At the MACE-MPA-0 (machine-learned potential) level, tetragonal ZrTiFe2Ir2Ga2 (space group #115) shows a lowest optical-branch frequency at the BZ center (negative for an imaginary mode) of 89.30 1/cm. At the r2SCAN meta-GGA level, rhombohedral Ga3AlP3As (space group #160) shows a lowest optical-branch frequency at the BZ center (negative for an imaginary mode) of 67.02 1/cm, an average κL at room temperature of 53.48 W/m·K, a lattice contribution to the thermal conductivity normal to the c axis at room temperature of 57.30 W/m·K, a phonon thermal conductivity along the c-axis at room temperature of 45.83 W/m·K and a κl,avg (300 K, no isotope scattering) of 55.80 W/m·K. At the r2SCAN meta-GGA level, InAl4SbAs4 (space group Imm2) shows a lowest optical-branch frequency at the BZ center (negative for an imaginary mode) of 54.59 1/cm, an average ε∞ of 9.336 and a zero-frequency electronic refractive index (directional average) of 3.055. At the r2SCAN+D3(BJ) level, monoclinic In2Sb2SeSTe4 (space group #10) shows a lowest optical-branch frequency at the BZ center (negative for an imaginary mode) of -33.75 1/cm. At the HSE06 hybrid DFT level, KLiO (space group I4/mmm) shows a lowest optical-branch frequency at the BZ center (negative for an imaginary mode) of 64.86 1/cm. At the r2SCAN+D3(BJ) level, Ca2AsPS6 (space group R3) (+1% biaxial strain in the (0001) plane, other dimensions held) shows a lowest optical-branch frequency at the BZ center (negative for an imaginary mode) of 39.83 1/cm. According to r2SCAN meta-GGA, tetragonal CuTi2As3 (space group #115) has a lowest optical-branch frequency at the BZ center (negative for an imaginary mode) of 82.10 1/cm. According to r2SCAN meta-GGA, tetragonal MgCdSi2P4 (space group #82) has a lowest optical-branch frequency at the BZ center (negative for an imaginary mode) of 92.03 1/cm, an average κL at room temperature of 13.43 W/m·K, a lattice contribution to the thermal conductivity normal to the c axis at room temperature of 13.65 W/m·K, a phonon thermal conductivity along the c-axis at room temperature of 12.98 W/m·K and a κl,avg (300 K, no isotope scattering) of 13.80 W/m·K. According to PET-MAD-S 1.6 (machine-learned potential), Zn4Pb2Se4TeS (space group Cm) has a lowest optical-branch frequency at the BZ center (negative for an imaginary mode) of 24.60 1/cm. According to DFT (PBEsol), monoclinic Sn2O3 (space group #14) ((001) in-plane biaxial strain of -2.25%, no out-of-plane cell relaxation) has a lowest optical-branch frequency at the BZ center (negative for an imaginary mode) of 64.10 1/cm, an average ε∞ of 6.840 and a zero-frequency electronic refractive index (directional average) of 2.615. According to GFN1-xTB (tight binding), hexagonal ZrMoSe4 (space group #187) (remark: doubtful: it relaxed to a cell whose proportions differ from the given one's by over 8%) has a lowest optical-branch frequency at the BZ center (negative for an imaginary mode) of 10.89 1/cm. According to DFT (PBEsol), tetragonal Li2CN2 (space group #139) has a lowest optical-branch frequency at the BZ center (negative for an imaginary mode) of 282.7 1/cm, an average ε∞ of 2.763, a zero-frequency electronic refractive index (directional average) of 1.662 and an optical anisotropy Δn (ne − no) of 0.452.